CaGa$_4$O$_7$(100)/FeF$_2$(101) heterointerface; r²SCAN+rVV10 with HSE06 band edges; barrier height for holes going from CaGa$_4$O$_7$ to FeF$_2$: -2.32 eV; barrier height for electrons going from FeF$_2$ to CaGa$_4$O$_7$: -1.54 eV
HfZrO$_4$ (Pc, monoclinic), Y substitutional on Zr paired with an Y substitutional on Zr, ordered mixed crystal; hybrid DFT (HSE06); E$_b$ (positive if bound) for Fermi energy at mid-gap: -0.17 eV; E$_b$ (positive if bound) for Fermi energy at the conduction band edge: -0.17 eV; E$_b$ (positive if bound) for neutral defects: 0.74 eV